Within PET-OMAD-S (machine-learned potential), ordered Mg₀.₅Hg₀.₅Se in Pmn2₁, no. 31 is found to have a unit-cell volume (8 atoms) of 201.1 Å³ and a volume per atom of 25.13 Å³.
SnGeO₂ in Pc, no. 7 was studied in rev-vdW-DF2, where its unit-cell volume equals 142.6 Å³ and its number of formula units Z equals 2.
Y₃Ge₇ in C2/m, no. 12 was studied in r2SCAN, where its unit-cell volume equals 840.0 Å³ and its number of formula units Z equals 4.
Within PBE, GeSi₃ in P3m1, no. 156 is found to have a unit-cell volume of 85.01 Å³ and a number of formula units Z of 1.
TaVO5 in Pmc21 was studied in PBEsol, where its unit-cell volume (14 atoms) equals 165.4 Å³.
Within EAM (force field), FeNi2Pt in P4/mmm is found to have a unit-cell volume of 46.36 Å³ and a number of formula units Z of 1.
Within r2SCAN+rVV10, BePbP₂ in I4̄2d, no. 122 is found to have a unit-cell volume (Z = 4) of 331.4 Å³.
TaVN₂ in Pmm2, no. 25 was studied in r2SCAN, where its unit-cell volume equals 38.88 Å³ and its number of formula units Z equals 1.
Within HSE06, Y3MgZnGa in Cm is found to have a unit-cell volume (Z = 2) of 289.8 Å³ and a volume per atom of 24.15 Å³.
MgInCu₃Ag in R3m, no. 160 was studied in PBEsol, where its unit-cell volume (hexagonal axes) equals 274.4 Å³, its number of formula units Z equals 3 and its volume per atom equals 15.24 Å³.
PdSi in P2₁3, no. 198 was studied in LDA, where its unit-cell volume (Z = 4) equals 110.2 Å³ and its volume per atom equals 13.78 Å³.
Mg3ZnS4 in Cm was studied in PET-OMAD-S (machine-learned potential), where its unit-cell volume (16 atoms) equals 347.1 Å³.
Within r2SCAN, Y₄Pt in I4/m, no. 87 is found to have a unit-cell volume of 285.7 Å³, a number of formula units Z of 2 and a volume per atom of 28.57 Å³.
NiCu in Pm3̄m, no. 221 was studied in revPBE, where its unit-cell volume equals 23.50 Å³ and its number of atoms in the cell equals 2.
Pb₂NbRuO₆ in P4/mmm, no. 123 was studied in r2SCAN, where its unit-cell volume (10 atoms) equals 129.1 Å³.
Within GFN1-xTB (tight binding), rutile TiO₂ in P4₂/mnm, no. 136 is found to have a unit-cell volume of 55.55 Å³ and a number of atoms in the cell of 6.
Ag5Al in P-62m was studied in r2SCAN, where its unit-cell volume (Z = 1) equals 101.0 Å³.
Au₄Ag in R3̄m, no. 166 was studied in PBEsol, where its unit-cell volume (hexagonal axes) equals 253.9 Å³, its number of formula units Z equals 3 and its volume per atom equals 16.93 Å³.
Within SevenNet-0 (machine-learned potential), BaAl₄ in I4/mmm, no. 139 is found to have a unit-cell volume (10 atoms) of 238.9 Å³.
Within r2SCAN+rVV10, Cs2MgH4 in I4/mmm is found to have a unit-cell volume of 264.6 Å³ and a number of atoms in the cell of 14.
CsLaTe2 in R-3m was studied in PBEsol, where its unit-cell volume (hexagonal axes) equals 500.7 Å³, its number of atoms in the cell equals 12 and its volume per atom equals 41.73 Å³.
Within PBEsol, Sc₃AuGa₂AlGe₂ in Amm2, no. 38 is found to have a unit-cell volume (Z = 2) of 316.7 Å³.
Within r2SCAN+U, BaMnGaF₇ in C2/c, no. 15 is found to have a unit-cell volume (Z = 8) of 1067 Å³.
Within r2SCAN, BaHOBr in P6₃mc, no. 186 is found to have a unit-cell volume (Z = 2) of 190.4 Å³.
Within r2SCAN, CdBe₄Te₅ in I4̄, no. 82 is found to have a unit-cell volume (Z = 2) of 495.2 Å³.
Y₂Ag in P6̄2m, no. 189 was studied in PBEsol, where its unit-cell volume equals 236.8 Å³, its number of atoms in the cell equals 9 and its volume per atom equals 26.31 Å³.
Within HSE06, Y₃ScC₂ in R3̄m, no. 166 is found to have a unit-cell volume (hexagonal axes, 36 atoms) of 781.0 Å³.
ordered Sr₀.₂₅Ca₀.₇₅O in Pm3̄m, no. 221 was studied in SevenNet-l3i5 (machine-learned potential), where its unit-cell volume equals 121.1 Å³ and its number of atoms in the cell equals 8.
Within r2SCAN+rVV10, Cd₃Se₂S in Cc, no. 9 is found to have a unit-cell volume (24 atoms) of 653.0 Å³.
Ruddlesden-Popper Sr₃Mo₂O₇ in I4/mmm, no. 139 was studied in r2SCAN, where its unit-cell volume (24 atoms) equals 325.4 Å³ and its volume per atom equals 13.56 Å³.
ordered Hf₀.₅Ti₀.₅N in P4/mmm, no. 123 was studied in r2SCAN, where its unit-cell volume (4 atoms) equals 42.68 Å³.
Within PET-MAD-S 1.6 (machine-learned potential), Al₄GaN₄As in Imm2, no. 44 is found to have a unit-cell volume of 249.7 Å³ and a number of formula units Z of 2.